manganous oxide in No. 36, under biaxial strain of -3% in the (001) plane by r²SCAN → net magnetization 0.0 μ_B/atom
Co2Ir2CuRu2 in Pm by GGA-PBEsol → net magnetization 0.5 μ_B/atom